First-principles data

With r²SCAN, we obtain for the (010) face of ScC (scandium monocarbide) in Pnma a surface energy of 2.1 J/m2.
With r²SCAN, we obtain for MnSn$_{2}$O$_{5}$ (01$\bar{2}$) in P$\bar{1}$ a surface energy of 1.0 J/m2.
Calculations on Ti$_{2}$AlC MAX phase (20$\bar{2}$1) in P6$_{3}$/mmc with r²SCAN yield a surface energy of 2.2 J/m2.
With r²SCAN, we obtain for Ni$_{3}$AlSi$_{2}$ (20$\bar{2}$1) in P6/mmm (non-spin-polarized) a surface energy of 1.9 J/m2.
Calculations on the (010) surface of Ca3PdNi in P21/m (6.2 Å film) with optB88-vdW yield a surface energy of 1.0 J/m2.
With r²SCAN, we obtain for the (100) surface of Mg4Rh3Cu in I4/mmm (ending in Mg4Rh3Cu over Mg4Rh3Cu) a surface energy of 1.6 J/m2.
With r²SCAN+rVV10, we obtain for the (001) surface of BiAlTe in Pnma a surface energy of 0.5 J/m2.
With r²SCAN, we obtain for MgTi$_{2}$NbN$_{4}$ (100) in Cmmm a surface energy of 1.3 J/m2.
With r²SCAN, we obtain for BaMoFeP$_{2}$ (100) in I$\bar{4}$m2 (3.9 Å thick film) (remark: doubtful: it includes the strain energy of another functional's geometry) a surface energy of 1.3 J/m2.
With r²SCAN, we obtain for the (001) surface of HgBeS2 in I-42d a surface energy of 0.6 J/m2.
With r²SCAN, we obtain for the (10-14) surface of Ba2NH in R-3m (ending in Ba over NH) a surface energy of 0.3 J/m2.
With r²SCAN+rVV10, we obtain for Tl$_{2}$Hg$_{3}$S$_{4}$ (001) in C2/c (terminated by Tl over S) a surface energy of 0.3 J/m2.
With PBEsol, we obtain for Cu$_{3}$TeSe$_{2}$ (130) in Imm2 a surface energy of 0.4 J/m2.
With r²SCAN+rVV10, we obtain for AgZnInSe$_{3}$ (010) in Cm a surface energy of 0.5 J/m2.
With r²SCAN, we obtain for Sr$_{2}$P$_{2}$S$_{6}$ (011) in P2$_{1}$/c (terminated by SrS over 2 S) a surface energy of 0.3 J/m2.
Calculations on the (100) surface of In2GeI8 in C2/m with r²SCAN+rVV10 yield a surface energy of 0.1 J/m2.
Calculations on the (11-20) surface of Mg2CdZnSe4 in P3m1 (8.3 Å film) with r²SCAN yield a surface energy of 0.4 J/m2.
With r²SCAN+rVV10, we obtain for CaGeN (210) in P4/nmm a surface energy of 0.9 J/m2.
With r²SCAN, we obtain for Co$_{2}$GaGe (331) in Fm$\bar{3}$m a surface energy of 1.4 J/m2.
With r²SCAN+rVV10, we obtain for Zr$_{2}$Al$_{3}$ (311) in Fdd2 a surface energy of 2.2 J/m2.
With r²SCAN, we obtain for Heusler ThAu$_{2}$In (111) (terminated by half a layer of In over Au) a surface energy of 1.1 J/m2.
Calculations on WTc$_{2}$Si (221) in Fm$\bar{3}$m with r²SCAN yield a surface energy of 3.0 J/m2.
Calculations on Mo$_{2}$CuAl$_{5}$ (112) in P4/mmm with r²SCAN yield a surface energy of 1.9 J/m2.
With r²SCAN+rVV10, we obtain for C$_{6}$H$_{15}$NO$_{8}$ (101) in P2$_{1}$ (terminated by H (out of 3 H) over HO, H, O, 2 H (out of 3 H) and N) a surface energy of 0.3 J/m2.